DFT results

olivine-type Mg2SiS4 in Pnma, interstitial S by r2SCAN with HSE06 band edges -> trap level Et − Ev (2+/+) 0.57 eV, trap depth Ec − Et (2+/+) 3.45 eV, trap level Et − Ev (+/0) 0.72 eV, trap depth Ec − Et (+/0) 3.30 eV, trap level Et − Ev (0/2-) 3.15 eV, trap depth Ec − Et (0/2-) 0.87 eV
Ba3In2P4 in C2/c, monoclinic, K_{Ba}, 8f site at (0.12, 0.37, 0.54) by DD-RSH-CAM -> trap level Et − Ev (0/-) 0.02 eV, trap depth Ec − Et (0/-) 1.90 eV
Fr2ZrW3O12 in C2, monoclinic, V_{Zr} by r2SCAN with HSE06 band edges -> trap level Et − Ev (3+/+) 1.87 eV, trap depth Ec − Et (3+/+) 2.52 eV, trap level Et − Ev (+/0) 1.96 eV, trap depth Ec − Et (+/0) 2.42 eV, trap level Et − Ev (0/-) 1.99 eV, trap depth Ec − Et (0/-) 2.40 eV
Bi4(P2Se6)3 in P-1, triclinic, Cl_{Se}, lattice site 2i, frac. coords [0.17, 0.78, 0.3] by r2SCAN+rVV10 with HSE06 band edges -> trap level Et − Ev (+/-) 1.45 eV, trap depth Ec − Et (+/-) 0.60 eV
CuPt-ordered InGaP2 in R3m, rhombohedral, H_{i} by DD-RSH-CAM -> trap level Et − Ev (+/-) 1.20 eV, trap depth Ec − Et (+/-) 0.36 eV
Sr6Y2Al4O15 in C2, Sr on Y's site by HSE06 -> trap level Et − Ev (+/-) 0.96 eV, trap depth Ec − Et (+/-) 4.76 eV
barium azide (Ba(N3)2) in P21/m, monoclinic, S_{N}, site multiplicity 2, Wyckoff letter e, coordinates 0.78 0.25 0.58 by HSE06 -> trap level Et − Ev (+/0) 2.14 eV, trap depth Ec − Et (+/0) 2.95 eV, trap level Et − Ev (0/-) 2.93 eV, trap depth Ec − Et (0/-) 2.16 eV
Tm3B5O12 in Pmna, Mg on Tm's site, site 8i at 0.14 -0.0 0.31 by HSE06 (remark: further charges may be stable; 4f levels left out) -> trap level Et − Ev (0/-) 0.68 eV, trap depth Ec − Et (0/-) 6.49 eV
CaTe2O5 in P21/c, monoclinic, Ca_{Te}, site multiplicity 4, Wyckoff letter e, coordinates 0.35 0.14 0.49 by r2SCAN with HSE06 band edges (remark: further charges may be stable) -> trap level Et − Ev (-/2-) 2.04 eV, trap depth Ec − Et (-/2-) 2.68 eV
monoclinic zirconium dioxide in P21/c, monoclinic, Sr_{Zr}–V_{O} center by PBE0 -> trap level Et − Ev (0/-) 4.69 eV, trap level Et − Ev (-/2-) 5.21 eV
KAgHfTe2Se in P21/m, monoclinic, Al_{Hf} by r2SCAN+rVV10 with HSE06 band edges -> trap level Et − Ev (0/-) 0.03 eV, trap depth Ec − Et (0/-) 0.59 eV
Cd4TeSe3 in R3m, In on Cd's site, site 3a at 0 0 0 by r2SCAN+rVV10 with HSE06 band edges -> trap level Et − Ev (+/0) 0.90 eV, trap depth Ec − Et (+/0) 0.02 eV
barium disilicate (BaSi2O5) in Pnma, orthorhombic, O_{i} by HSE06 -> trap level Et − Ev (-/2-) 3.27 eV, trap depth Ec − Et (-/2-) 3.33 eV
SrLaGa3O7 in Cmm2, orthorhombic, Zr_{La} by r2SCAN with HSE06 band edges -> trap level Et − Ev (+/-) 4.30 eV, trap depth Ec − Et (+/-) 0.74 eV
Ca4AsPO in I4mm, tetragonal, Li_{Ca}, 4b site (0, 0.5, 0.17) by r2SCAN with HSE06 band edges -> trap level Et − Ev (0/-) 0.02 eV, trap depth Ec − Et (0/-) 2.01 eV
SiO2 in C2221, F on O's site, site 8c at 0.16 0.22 0.95 by HSE06 -> trap level Et − Ev (+/0) 4.89 eV, trap depth Ec − Et (+/0) 2.60 eV, trap level Et − Ev (0/-) 5.19 eV, trap depth Ec − Et (0/-) 2.30 eV
bixbyite indium(III) oxide in Ia-3, cubic, Al_{In}–C_{O} center by HSE06 -> trap level Et − Ev (4+/2+) 2.25 eV, trap depth Ec − Et (4+/2+) 0.35 eV
zinc-blende magnesium selenide in F-43m, cubic, Li_{i} by HSE06 -> trap level Et − Ev (+/0) 3.60 eV, trap depth Ec − Et (+/0) 0.07 eV
Zn2OS in I-42d, tetragonal, O_{i} by HSE06 -> trap level Et − Ev (+/0) 0.59 eV, trap depth Ec − Et (+/0) 1.97 eV
baddeleyite-type hafnia, In_{Hf}–Ta_{Hf} center by PBE0 -> trap level Et − Ev (+/0) 0.72 eV, trap level Et − Ev (0/-) 5.17 eV, trap level Et − Ev (-/2-) 5.80 eV
Ca3Al2P4 in C2/c, Mg on Al's site by HSE06 -> trap level Et − Ev (0/-) 0.02 eV, trap depth Ec − Et (0/-) 1.91 eV
stannite-type Cu2HgSiTe4, P_{Si} by HSE06 -> trap level Et − Ev (+/0) 0.65 eV
Bi2TeO6 in P21/c, monoclinic, V_{O}, site multiplicity 4, Wyckoff letter e, coordinates 0.14 0.09 0.22 by HSE06 (remark: further charges may be stable) -> trap level Et − Ev (2+/0) 2.16 eV, trap depth Ec − Et (2+/0) 2.75 eV
stannite Ag2CdGeSe4, H_{i} by r2SCAN+rVV10 with HSE06 band edges -> trap level Et − Ev (+/0) 0.86 eV, trap depth Ec − Et (+/0) 0.01 eV